Calculated properties

compound & functional & remark & result \\
\hline
InAs/InAs0.4375P0.5625 on InAs0.4375P0.5625(110) & HSE06+SOC & - & conduction-band edge of InAs0.4375P0.5625 above that of InAs 0.192 eV; valence-band edge of InAs above that of InAs0.4375P0.5625 0.319 eV; calculated band gap Eg of InAs 0.364 eV; calculated band gap Eg of InAs0.4375P0.5625 0.875 eV \\
In0.75Ga0.25As0.1875P0.8125/In0.875Ga0.125P on InP(001) & HSE06+SOC & - & conduction-band edge of In0.875Ga0.125P above that of In0.75Ga0.25As0.1875P0.8125 0.034 eV; valence-band edge of In0.75Ga0.25As0.1875P0.8125 above that of In0.875Ga0.125P 0.119 eV; calculated band gap Eg of In0.75Ga0.25As0.1875P0.8125 1.193 eV; calculated band gap Eg of In0.875Ga0.125P 1.345 eV \\
In0.625Ga0.375As/In0.625Al0.375As0.1875P0.8125 on In0.625Al0.375As(001) & HSE06+SOC & - & conduction-band edge of In0.625Al0.375As0.1875P0.8125 above that of In0.625Ga0.375As 0.794 eV; valence-band edge of In0.625Ga0.375As above that of In0.625Al0.375As0.1875P0.8125 0.390 eV; calculated band gap Eg of In0.625Ga0.375As 0.514 eV; calculated band gap Eg of In0.625Al0.375As0.1875P0.8125 1.70 eV \\
InP0.125As0.875/Ga0.625In0.375As interface (substrate: InAs0.375P0.625(001)) & HSE06+SOC & - & conduction-band edge of Ga0.625In0.375As above that of InP0.125As0.875 0.0727 eV; valence-band edge of InP0.125As0.875 above that of Ga0.625In0.375As -0.0751 eV; calculated band gap Eg of InP0.125As0.875 0.438 eV; calculated band gap Eg of Ga0.625In0.375As 0.436 eV \\
ZnO/Mg0.0625Cd0.125Zn0.8125O interface (substrate: ZnO(0001)) & HSE06+SOC & - & conduction-band edge of Mg0.0625Cd0.125Zn0.8125O above that of ZnO -0.210 eV; calculated band gap Eg of ZnO 2.472 eV; calculated band gap Eg of Mg0.0625Cd0.125Zn0.8125O 2.219 eV \\
Al0.5625Ga0.4375P/Al0.1875Ga0.8125As0.1875P0.8125 on GaP(001) & HSE06+SOC & - & conduction-band edge of Al0.1875Ga0.8125As0.1875P0.8125 above that of Al0.5625Ga0.4375P 0.233 eV; valence-band edge of Al0.5625Ga0.4375P above that of Al0.1875Ga0.8125As0.1875P0.8125 -0.383 eV; calculated band gap Eg of Al0.5625Ga0.4375P 2.211 eV; calculated band gap Eg of Al0.1875Ga0.8125As0.1875P0.8125 2.062 eV \\
Ga0.5In0.5As/In0.8125Ga0.1875As0.375P0.625 interface (substrate: InP(001)) & HSE06+SOC & - & conduction-band edge of In0.8125Ga0.1875As0.375P0.625 above that of Ga0.5In0.5As 0.165 eV; valence-band edge of Ga0.5In0.5As above that of In0.8125Ga0.1875As0.375P0.625 0.238 eV; calculated band gap Eg of Ga0.5In0.5As 0.652 eV; calculated band gap Eg of In0.8125Ga0.1875As0.375P0.625 1.05 eV \\
ZnO/Zn0.8125Mg0.1875O interface (substrate: GaN(0001)) & HSE06+SOC & - & conduction-band edge of Zn0.8125Mg0.1875O above that of ZnO 0.248 eV; calculated band gap Eg of ZnO 2.459 eV; calculated band gap Eg of Zn0.8125Mg0.1875O 2.844 eV \\
AlP/GaAs interface (substrate: Al0.9375Ga0.0625P(110)) & HSE06+SOC & - & conduction-band edge of GaAs above that of AlP 0.364 eV; valence-band edge of AlP above that of GaAs -1.38 eV; calculated band gap Eg of AlP 2.25 eV; calculated band gap Eg of GaAs 1.23 eV \\
InAs/AlSb0.9375As0.0625 interface (substrate: AlAs0.25Sb0.75(001)) & HSE06+SOC & - & conduction-band edge of AlSb0.9375As0.0625 above that of InAs 1.30 eV; valence-band edge of InAs above that of AlSb0.9375As0.0625 -0.215 eV; calculated band gap Eg of InAs 0.307 eV; calculated band gap Eg of AlSb0.9375As0.0625 1.39 eV \\
Hg0.625Mg0.375S0.5Te0.5/MgTe0.4375S0.5625 interface (substrate: GaSb(001)) & HSE06+SOC & - & conduction-band edge of MgTe0.4375S0.5625 above that of Hg0.625Mg0.375S0.5Te0.5 1.549 eV; valence-band edge of Hg0.625Mg0.375S0.5Te0.5 above that of MgTe0.4375S0.5625 0.519 eV; calculated band gap Eg of Hg0.625Mg0.375S0.5Te0.5 0.871 eV; calculated band gap Eg of MgTe0.4375S0.5625 2.939 eV \\
Cd0.4375Zn0.5625Te/MgTe0.625Se0.375 interface (substrate: Zn0.625Cd0.375Te(110)) & HSE06+SOC & - & conduction-band edge of MgTe0.625Se0.375 above that of Cd0.4375Zn0.5625Te 0.315 eV; valence-band edge of Cd0.4375Zn0.5625Te above that of MgTe0.625Se0.375 0.933 eV; calculated band gap Eg of Cd0.4375Zn0.5625Te 1.59 eV; calculated band gap Eg of MgTe0.625Se0.375 2.84 eV \\
Ga0.6875In0.3125P/Ga0.1875Al0.8125As interface (substrate: GaAs(001)) & HSE06+SOC & - & conduction-band edge of Ga0.1875Al0.8125As above that of Ga0.6875In0.3125P -0.041 eV; valence-band edge of Ga0.6875In0.3125P above that of Ga0.1875Al0.8125As 0.049 eV; calculated band gap Eg of Ga0.6875In0.3125P 1.960 eV; calculated band gap Eg of Ga0.1875Al0.8125As 1.967 eV \\
Cd0.25Mg0.75S0.9375Se0.0625/GaAs interface (substrate: Ge(110)) & HSE06+SOC & this method failed a lab check: barrier for electrons & conduction-band edge of GaAs above that of Cd0.25Mg0.75S0.9375Se0.0625 -0.178 eV \\
Mg0.1875Zn0.8125Te/GaSb interface (substrate: GaSb(110)) & HSE06+SOC & this method failed a lab check: barrier for electrons & conduction-band edge of GaSb above that of Mg0.1875Zn0.8125Te -0.594 eV \\
Ga0.875Al0.125N/Ga0.9375In0.0625N interface (substrate: GaN(0001)) & HSE06+SOC & - & conduction-band edge of Ga0.9375In0.0625N above that of Ga0.875Al0.125N -0.316 eV; calculated band gap Eg of Ga0.875Al0.125N 3.466 eV; calculated band gap Eg of Ga0.9375In0.0625N 2.962 eV \\
KNb0.25Ta0.75O3/KTaO3 interface (substrate: GdScO3(001)) & a dielectric-dependent hybrid+SOC & this method failed a lab check: barrier for electrons & conduction-band edge of KTaO3 above that of KNb0.25Ta0.75O3 0.259 eV \\
Si0.46875Ge0.46875Sn0.0625/Sn0.09375Ge0.90625 interface (substrate: Ge(001)) & HSE06+SOC & - & conduction-band edge of Sn0.09375Ge0.90625 above that of Si0.46875Ge0.46875Sn0.0625 0.150 eV; valence-band edge of Si0.46875Ge0.46875Sn0.0625 above that of Sn0.09375Ge0.90625 -0.467 eV; calculated band gap Eg of Si0.46875Ge0.46875Sn0.0625 0.776 eV; calculated band gap Eg of Sn0.09375Ge0.90625 0.459 eV \\
In0.3125Al0.4375Ga0.25N/AlN interface (substrate: Al0.1875Ga0.8125N(0001)) & HSE06+SOC & - & conduction-band edge of AlN above that of In0.3125Al0.4375Ga0.25N 1.76 eV; calculated band gap Eg of In0.3125Al0.4375Ga0.25N 2.74 eV; calculated band gap Eg of AlN 5.18 eV \\
SrSn0.75Hf0.25O3/Ca0.5Sr0.5ZrO3 interface (substrate: Ca0.5Sr0.5ZrO3(001)) & a dielectric-dependent hybrid+SOC & this method failed a lab check: barrier for electrons & conduction-band edge of Ca0.5Sr0.5ZrO3 above that of SrSn0.75Hf0.25O3 0.819 eV \\
β-Ga1.5Al0.5O3/β-Al0.75In0.5Ga0.75O3 interface (substrate: β-Ga2O3(010)) & a dielectric-dependent hybrid+SOC & - & conduction-band edge of β-Al0.75In0.5Ga0.75O3 above that of β-Ga1.5Al0.5O3 -0.506 eV; calculated band gap Eg of β-Ga1.5Al0.5O3 5.44 eV; calculated band gap Eg of β-Al0.75In0.5Ga0.75O3 4.96 eV \\
BaTi0.75Hf0.25O3/PbTi0.75Hf0.25O3 interface (substrate: PbTi0.75Hf0.25O3(001)) & a dielectric-dependent hybrid+SOC & this method failed a lab check: barrier for electrons & conduction-band edge of PbTi0.75Hf0.25O3 above that of BaTi0.75Hf0.25O3 0.014 eV \\
InSb0.0625As0.9375/Ga0.875Al0.125Sb interface (substrate: InAs(001)) & HSE06+SOC & - & conduction-band edge of Ga0.875Al0.125Sb above that of InSb0.0625As0.9375 0.987 eV; valence-band edge of InSb0.0625As0.9375 above that of Ga0.875Al0.125Sb -0.466 eV; calculated band gap Eg of InSb0.0625As0.9375 0.212 eV; calculated band gap Eg of Ga0.875Al0.125Sb 0.733 eV \\
Ga0.75In0.25As/GaP0.3125As0.6875 interface (substrate: GaAs(110)) & HSE06+SOC & - & conduction-band edge of GaP0.3125As0.6875 above that of Ga0.75In0.25As 0.282 eV; valence-band edge of Ga0.75In0.25As above that of GaP0.3125As0.6875 0.247 eV; calculated band gap Eg of Ga0.75In0.25As 0.976 eV; calculated band gap Eg of GaP0.3125As0.6875 1.505 eV \\
Hg0.25Cd0.75Se0.0625Te0.9375/Mg0.5625Cd0.4375Te interface (substrate: CdTe(001)) & HSE06+SOC & - & conduction-band edge of Mg0.5625Cd0.4375Te above that of Hg0.25Cd0.75Se0.0625Te0.9375 0.918 eV; valence-band edge of Hg0.25Cd0.75Se0.0625Te0.9375 above that of Mg0.5625Cd0.4375Te 0.470 eV; calculated band gap Eg of Hg0.25Cd0.75Se0.0625Te0.9375 0.751 eV; calculated band gap Eg of Mg0.5625Cd0.4375Te 2.139 eV \\
Hg0.0625Zn0.9375S0.3125Se0.6875/Zn0.875Hg0.125Se interface (substrate: GaAs(001)) & HSE06+SOC & - & conduction-band edge of Zn0.875Hg0.125Se above that of Hg0.0625Zn0.9375S0.3125Se0.6875 -0.171 eV; valence-band edge of Hg0.0625Zn0.9375S0.3125Se0.6875 above that of Zn0.875Hg0.125Se -0.208 eV; calculated band gap Eg of Hg0.0625Zn0.9375S0.3125Se0.6875 2.227 eV; calculated band gap Eg of Zn0.875Hg0.125Se 1.847 eV \\
GaSb0.6875P0.3125/Cd0.6875Hg0.3125S interface (substrate: InP(110)) & HSE06+SOC & this method failed a lab check: barrier for electrons & conduction-band edge of Cd0.6875Hg0.3125S above that of GaSb0.6875P0.3125 -0.876 eV \\
Si0.125Ge0.875/Ge on Si0.125Ge0.875(001) & HSE06+SOC & - & conduction-band edge of Ge above that of Si0.125Ge0.875 -0.023 eV; valence-band edge of Si0.125Ge0.875 above that of Ge -0.129 eV; calculated band gap Eg of Si0.125Ge0.875 0.859 eV; calculated band gap Eg of Ge 0.707 eV \\
Si0.6875Ge0.1875Sn0.125/Si0.65625Ge0.34375 on Si0.75Ge0.25(001) & HSE06+SOC & - & conduction-band edge of Si0.65625Ge0.34375 above that of Si0.6875Ge0.1875Sn0.125 0.0825 eV; valence-band edge of Si0.6875Ge0.1875Sn0.125 above that of Si0.65625Ge0.34375 0.284 eV; calculated band gap Eg of Si0.6875Ge0.1875Sn0.125 0.629 eV; calculated band gap Eg of Si0.65625Ge0.34375 0.996 eV \\
InAs/Al0.6875Ga0.3125As0.125Sb0.875 on GaSb(110) & HSE06+SOC & - & conduction-band edge of Al0.6875Ga0.3125As0.125Sb0.875 above that of InAs 1.385 eV; valence-band edge of InAs above that of Al0.6875Ga0.3125As0.125Sb0.875 -0.282 eV; calculated band gap Eg of InAs 0.253 eV; calculated band gap Eg of Al0.6875Ga0.3125As0.125Sb0.875 1.356 eV \\
Pb0.5Sr0.5HfO3/SrHfO3 interface (substrate: Pb0.5Sr0.5HfO3(001)) & a dielectric-dependent hybrid+SOC & this method failed a lab check: barrier for electrons & conduction-band edge of SrHfO3 above that of Pb0.5Sr0.5HfO3 0.953 eV \\
β-In0.5Al1.5O3/β-Ga2O3 interface (substrate: β-In0.5Al1.5O3(−201)) & a dielectric-dependent hybrid+SOC & - & conduction-band edge of β-Ga2O3 above that of β-In0.5Al1.5O3 -1.014 eV; calculated band gap Eg of β-In0.5Al1.5O3 6.111 eV; calculated band gap Eg of β-Ga2O3 5.026 eV \\